Crystal & Space group & System & Method & Result \\
\hline
(SF3)(BF4) (trifluorosulfonium tetrafluoroborate) & I-42m & (101)-oriented surface & r²SCAN+rVV10 & surface energy 0.06 J/m² \\
TeSe2 & C2 & - & r²SCAN+rVV10 and r²SCAN & elastic constant (C11) 23.7 GPa; elastic constant (C12) 10.2 GPa; elastic constant (C13) 24.0 GPa; elastic constant (C22) 27.1 GPa; elastic constant (C23) 20.9 GPa; elastic constant (C33) 80.1 GPa \\
YPd5Al2 & I4/mmm & - & r2SCAN & plasma energy (a) 4.4 eV; plasma energy (c) 3.2 eV \\
cubic trivanadium silicide & - & - & BLYP & spin moment of V 0.00 μB \\